r2SCAN meta-GGA gives the (011) surface of WRh [Pmma] a surface formation energy of 2.8 J/m².

r2SCAN meta-GGA gives a (0001)-oriented Mn2Fe7Si3 surface [P3m1, no. 156] a surface formation energy of 2.1 J/m².

r2SCAN+rVV10 predicts that a (211)-oriented Be10Ge3Te16 surface [P-43n, no. 218] (remark: may be polar) has a surface formation energy of 0.7 J/m².

r2SCAN meta-GGA predicts that a (001)-oriented K2NiF4-type dibarium stannate surface (outermost layer O, subsurface Ba) has a surface formation energy of 0.6 J/m².